Calculated properties

[DFT (r2SCAN)] LaScSe₂ (space group R3̄m, No. 166): CIELAB lightness L* = 60, a* = 15, CIE b* = 33, chroma in the CIE L*a*b* colour space = 36
[DFT (r2SCAN)] Na₃Mg₂IrO₆ (space group C2/m, No. 12): splitting between the top valence band and the next same-spin band = 0.32 eV
[r²SCAN+rVV10] LiAgThSe₃ (space group Cmcm, No. 63): in-plane conduction-band effective mass = 1.2 m₀, electron effective mass for density of states calculations = 1.2 m₀, electron effective density of states (Nc) at room temperature = 3.3e+19 cm^-3, gap to the next-higher conduction band = 0.00 eV, hole effective mass = 0.76 m₀, hole effective mass parallel to the layers = 2.0 m₀
[r²SCAN + spin-orbit coupling] C₇H₈S (space group P2₁/c, No. 14): energy separation of the spin-split valence bands = 0.00 meV, valence-band spin-splitting strength α_v = 0.00 eV Å, spin splitting of the conduction band = 0.00 meV, CB spin-splitting coefficient α = 0.00 eV Å